Computed values

When the interface of Si with Si0.75Ge0.25 is measured, the conduction band offset is 0 eV (in size, film, strained, on unstrained Si (y = 0), error 60 meV, in situ x-ray photoemission). When the interface of Si0.75Ge0.25 with Si is measured, the valence band offset is 0.13 eV (Si0.75Ge0.25's edge is the higher). Within r2SCAN+rVV10, the Si(100) [Fd-3m]/Si3Ge(110) [P-4m2] [diamond structure (100)] interface, fit 2 (remark: not checked against measurements) is found to have a VBM of the film relative to the substrate of -0.25 eV and a CBM of the film relative to the substrate of 0.04 eV.

orthorhombic GaScCs2S4 (space group Fddd) was studied in r2SCAN+rVV10, where its energy spacing of the two uppermost valence bands equals 0.00 eV.

Within r2SCAN meta-GGA, orthorhombic SnZn2SiN4 (space group Pmn21) is found to have a bulk modulus B0 of 181 GPa.

Within r2SCAN meta-GGA, tetragonal Ru4YbB4 (space group I41/acd) is found to have a Bader volume averaged over Yb sites of 13.3 Å³, a Bader volume averaged over Ru sites of 14.6 Å³ and a Bader volume averaged over B sites of 7.8 Å³.

The Mössbauer hyperfine parameters of 193Ir in trigonal IrBiYO6 (space group P-31c) was studied in r2SCAN meta-GGA, where its chemical isomer shift of Ir relative to iridium metal equals 0.62 mm/s.

NaTlMg2F6 (space group P4/mmm) was studied in r2SCAN meta-GGA, where its hole eff. mass (ab plane) equals 0.92 m0.

Sb2Te3 (space group C2/m) was studied in HSE06+SOC, where its carrier concentration n = p in the undoped material at 300 K equals 3.2e+15 cm⁻³, its carrier concentration n = p in the undoped material at 600 K equals 5.8e+17 cm⁻³ and its carrier concentration n = p in the undoped material at 900 K equals 5.3e+18 cm⁻³.

orthorhombic AuSc2Y (space group Immm) was studied in r2SCAN meta-GGA, where its real permittivity ε′ at 633 nm equals -1.4 and its imaginary part of the relative permittivity at 633 nm equals 14.

Within r2SCAN+rVV10, hexagonal AgBaAs (space group P-6m2) is found to have an As 4p orbital occupancy per atom of 4.6 and an arsenic 4p band centre (filled states only, Fermi level at zero) of -2.47 eV.

Within r2SCAN meta-GGA, trigonal Pd9Ba3SbP2 (space group P-3m1) is found to have a λ at the reflectance dip of 620 nm and a reflectance at the dip minimum of 34 %.

Within r2SCANh, AgZnF5 (space group C2/c) is found to have a mean atomic volume of 13.6 Å^3/atom.

Within r2SCAN meta-GGA, tetragonal Pd5MgLaP2 (space group P4/mmm) is found to have a P 3p orbital occupancy per atom of 3.5 and a phosphorus 3p band centre (filled states only, Fermi level at zero) of -4.73 eV.

monoclinic ErHo2K3Se6 (space group C2/m) was studied in r2SCAN+rVV10 shifted to the HSE06 gap (remark: 4f levels left out), where its direct absorption edge (α = 1 μm⁻¹) equals 3.60 eV, its computed blueshift of the absorption onset from the bandgap equals 0.87 eV, its direct absorption edge (α = 10 μm⁻¹) equals 3.69 eV, its direct contribution to the absorption coefficient at 589 nm equals 0.00 per μm and its ideal solar cell efficiency for a 0.5 μm thick absorber with direct absorption only equals 0.7 %.

Ta6NbW2 (space group C2/m) was studied in r2SCAN meta-GGA, where its Vzz(Nb) equals -4.48 ×10²¹ V/m², its niobium electric field gradient (EFG) asymmetry parameter equals 0.32, its abs(CQ) for Nb equals 34.7 MHz, its highest zero-field quadrupole resonance frequency of the Nb nuclei equals 5.73 MHz, its Vzz(W) equals -5.19 ×10²¹ V/m² and its tungsten electric field gradient (EFG) asymmetry parameter equals 0.33.

Fm-3m Pd(110) on Pbam Ca2SnO4(101) was studied in r2SCAN+rVV10 with HSE06 band edges (remark: this method failed a lab check: a barrier's change between two metals on one substrate), where its Schottky barrier height for electrons equals 1.58 eV and its Schottky barrier height for holes equals 2.89 eV.

cotunnite-type PbBr2 (space group Pnma) was studied in r2SCAN+rVV10 and r2SCAN, where its frequency of the most intense Raman mode equals 111 cm^-1, its percent of the area under the Raman spectrum due to the strongest band equals 35, its scattering efficiency per unit path length and solid angle of the strongest Raman peak equals 990 ×10⁻⁹ per cm per sr, its total Raman scattering efficiency equals 2900 ×10⁻⁹ per cm per sr and its average electronic permittivity εel equals 5.56.

CoPt4Pd (space group P4/mmm) was studied in PET-OMat-S (machine-learned potential) (remark: without LO-TO splitting), where its highest-frequency Γ mode without LO–TO splitting equals 232 cm^-1.

tetragonal TiSiTe (space group P4/nmm) was studied in r2SCAN+rVV10, where its Bader partial charge averaged over Ti sites equals 1.39 e, its Bader partial charge averaged over Si sites equals -0.58 e and its Bader partial charge averaged over Te sites equals -0.81 e.

Within r2SCAN+rVV10, C11H4F3NS (space group P-1) is found to have a S 3p orbital occupancy per atom of 3.8, an occupied S 3p band centre relative to the VBM of -3.56 eV, a F 2p orbital occupancy per atom of 5.2 and an occupied F 2p band centre relative to the VBM of -6.39 eV.

Within r2SCAN meta-GGA, hexagonal Ga2InAu2 (space group P63/mmc) is found to have an enthalpy of formation of -0.26 eV/atom.

Within r2SCAN+SOC, n-type carriers in cubic Cd7HgTe8 (space group F-43m) (remark: The undoped crystal's own electrons and holes change the coefficient by 10 μV/K or more up to 10¹⁸ per cm³ at 900 K, and the second set's often at heavier doping and lower temperature too. Those values hang on the gap, and on giving electrons and holes the same relaxation time. r2SCAN usually makes a gap too narrow. HSE06 gives these bands a gap of 1.00 eV) is found to have a S (300 K, doping 1e+18 cm⁻³) of -170 μV K⁻¹ and a S (300 K, doping 1e+19 cm⁻³) of -55 μV K⁻¹.

Within r2SCAN shifted to the HSE06 gap, cubic ThBa6O8 (space group Fm-3m) is found to have a refractive index in the long-wavelength limit of 1.86, an ε∞ of 3.45, a refractive index n (λ = 589 nm) of 1.89, a νd of 33, a direct absorption edge (α = 1 μm⁻¹) of 4.34 eV and a computed blueshift of the absorption onset from the bandgap of 0.25 eV.

Within r2SCAN+rVV10, monoclinic Bi2Ca6P (space group P21/c) is found to have a computed band gap including spin-orbit coupling of 0.00 eV.

trigonal CoFe5 (space group P-3m1) was studied in r2SCAN meta-GGA, where its Fe 3d orbital occupancy per atom equals 6.8, its iron 3d band centre (filled states only, Fermi level at zero) equals -2.38 eV, its Co 3d orbital occupancy per atom equals 7.8 and its cobalt 3d band centre (filled states only, Fermi level at zero) equals -2.52 eV.

triclinic Zn5S3TeSe (space group P1) was studied in MACE-MPA-0 (machine-learned potential), where its mean atomic volume equals 22.6 Å^3/atom.

A N_Se center in orthorhombic ZnCdSe2 (space group Pmn21) (site 2a at 0 0.44 0.13) was studied in HSE06 hybrid DFT, where its (-/0) level relative to the valence band maximum equals 0.07 eV and its (-/0) level's depth below the conduction band minimum equals 1.78 eV.

β-CoCsO2 was studied in r2SCAN+U, where its crystal density equals 4.80 g/cm3 and its ΔE vs. competing phases equals -23 meV atom⁻¹.

Within HSE06 hybrid DFT, SiP4SeCl2 (space group P-1) is found to have a computed band gap of 1.16 eV.

trigonal LaGeSbO6 (space group P312) was studied in r2SCAN+rVV10, where its total magnetic moment per atom equals 0.00 μ_B/atom.

rhombohedral InSbGeTe4 (space group R3m) (-1% biaxial strain in the (0001) plane) was studied in r2SCAN+rVV10, where its softest optical mode frequency at q = 0 (negative if unstable) equals 24.28 cm^-1.

Within DFT-LDA, a free-standing 2D crystal of monoclinic Ga3In5Te4Se4 (space group Cm) (1 layer) (remark: doubtful) is found to have a valence band maximum below the vacuum level of 5.28 eV.

Within r2SCAN meta-GGA, orthorhombic Cu3Ca4Si (space group Pmm2) is found to have an elastic stiffness C11 of 102 GPa, an elastic stiffness C12 of 17.4 GPa, an elastic stiffness C13 of 27.4 GPa, an elastic stiffness C22 of 70.8 GPa, an elastic stiffness C23 of 32.6 GPa and an elastic stiffness C33 of 63.6 GPa.